## triclinic C18H15F3O2S2 (P-1, triclinic)
r2SCAN+rVV10 results
conventional cell volume: 811.2 Å³
number of atoms in the cell: 80

## Fe3Co3As2S (P-62m)
PBE results
unit-cell volume (Z = 1): 106.2 Å³

## hexagonal Mn3Ru3AlAs2 (P-62m, hexagonal)
r2SCAN results
volume of the unit cell: 130.7 Å³
number of formula units Z: 1

## trigonal RuCoVSi6 (P3m1, trigonal)
PET-OMat-S (machine-learned potential) results
unit cell volume (Z = 1): 129.3 Å³

## MoCo (Pmma)
PBEsol results
volume of the unit cell: 49.87 Å³
number of atoms in the cell: 4

## PtCuAl2 (P2/m)
PBEsol results
conventional cell volume: 56.01 Å³
number of atoms in the cell: 4
volume per atom: 14.00 Å³

## rhombohedral CsRbNi18In16Sb4 (R3m, rhombohedral)
r2SCAN+rVV10 results
unit cell volume (hexagonal axes, 120 atoms): 2273 Å³

## trigonal tin dioxide (P3121, trigonal)
LDA results
remark: doubtful: the cell may not be fully relaxed
volume of the unit cell (9 atoms): 130.3 Å³

## CoPTe (Pbca)
PBEsol results
volume of the unit cell (Z = 8): 391.7 Å³

## trigonal SiGe (P-3m1, trigonal)
Tersoff (force field) results
conventional cell volume: 170.2 Å³
number of atoms in the cell: 8
volume per atom: 21.28 Å³

## hexagonal GdV6Sn6 (P6/mmm, hexagonal)
r2SCAN results
unit cell volume: 249.2 Å³
number of atoms in the cell: 13
volume per atom: 19.17 Å³

## orthorhombic NaScBi2As2 (Pmm2, orthorhombic)
PET-OMat-S (machine-learned potential) results
unit cell volume (6 atoms): 156.9 Å³
volume per atom: 26.15 Å³

## fluorite zirconia
r2SCAN+rVV10 results
conventional cell volume: 131.3 Å³
number of atoms in the cell: 12

## monoclinic chromium(II) fluoride (P21/c, monoclinic)
HSE06 results
unit cell volume (6 atoms): 80.28 Å³
volume per atom: 13.38 Å³

## ThSe2Cl2 (C2/m)
PET-MAD-S 1.6+D3(BJ) (machine-learned potential) results
cell volume V (Z = 4): 603.7 Å³

## δ-Al3Ni2
LDA results
unit cell volume: 65.55 Å³
number of atoms in the cell: 5

## orthorhombic LiTlO2 (Pmc21, orthorhombic)
r2SCANh results
cell volume (Z = 2): 106.5 Å³

## tetragonal Sc2FeAl4Si2 (I4/mmm, tetragonal)
revTPSS results
unit-cell volume (Z = 2): 294.5 Å³
volume per atom: 16.36 Å³

## trigonal HfZrTiSe6 (P312, trigonal)
HSE06+D3 results
volume of the conventional unit cell: 221.2 Å³
number of atoms in the cell: 9
volume per atom: 24.58 Å³

## rhombohedral barium orthovanadate (R-3m, rhombohedral)
r2SCAN+U results
volume of the conventional unit cell (hexagonal axes): 620.1 Å³
number of formula units Z: 3
volume per atom: 15.90 Å³

## La2AsBi (R-3m)
optB86b-vdW results
cell volume (hexagonal axes): 388.5 Å³
number of atoms in the cell: 12
volume per atom: 32.38 Å³

## AlB3As4 (Pmm2)
r2SCAN+D3(BJ) results
conventional cell volume (8 atoms): 161.5 Å³

## PbSiSe3 (R3m)
rev-vdW-DF2 results
volume of the conventional unit cell (hexagonal axes, Z = 3): 379.1 Å³
volume per atom: 25.28 Å³

## 4H-BaRuO3 (P63/mmc)
r2SCAN results
unit cell volume (Z = 4): 270.0 Å³
volume per atom: 13.50 Å³

## Zr5ZnIn3 (P63/mcm)
r2SCAN results
cell volume (18 atoms): 389.7 Å³

## Sr2Pt4AgAs3 (P-4m2)
r2SCAN results
unit cell volume (10 atoms): 202.3 Å³

## rhombohedral Y2Fe3Ni (R-3m, rhombohedral)
r2SCAN results
unit-cell volume (hexagonal axes): 295.7 Å³
number of atoms in the cell: 18

## tetragonal LaPt2As2 (I4/mmm, tetragonal)
r2SCAN results
volume of the conventional unit cell: 202.2 Å³
number of formula units Z: 2

## cubic Sr7Cu44As23 (Fm-3m, cubic)
r2SCAN results
unit cell volume (296 atoms): 4626 Å³

## monoclinic Cs2Zn3N2S (Cc, monoclinic)
r2SCAN results
cell volume V (Z = 4): 803.2 Å³

## tetragonal BaAl2HfO6 (P4/mmm, tetragonal)
PBE results
conventional cell volume: 106.9 Å³
number of formula units Z: 1
volume per atom: 10.69 Å³

## tetragonal Pb2SnNbO6 (P4/mmm, tetragonal)
PBE results
volume of the unit cell (10 atoms): 142.3 Å³